Simulation summary

Calculations on an oxygen monovacancy in theta-Al₂O₃ (4i site at (0.16, 0, 0.61), under the growth conditions most favorable for the defect) with r2SCAN with HSE06 band edges (remark: further charges may be stable) yield a formation energy at the VBM for charge state +2 of -5.34 eV, a formation energy at the VBM for charge state +1 of -1.80 eV and a formation energy at the VBM for charge state 0 of 1.62 eV.
With optB88-vdW, we obtain for a (010)-oriented surface of In₅N₂P₃ (Cm, No. 8) (film 7.8 angstroms in thickness) an E_vac − E_VBM of 5.27 eV.
With r²SCAN, we obtain for orthorhombic Zr₃N₄ (absolute temperature 600 K) a median speed of heat-carrying phonons along the highest-κ direction of 2.3 km s⁻¹ and a median τph (heat carriers, highest-κ direction) of 1.3 ps.
Calculations on C2/m Ni3Sn4(001) on Fm-3m LaSe(100) with r2SCAN+rVV10 yield a work of separation of 1.55 J m-2, a shortest nearest-neighbour distance across the interface of 2.48 angstrom and a V_CPD of 2.08 eV.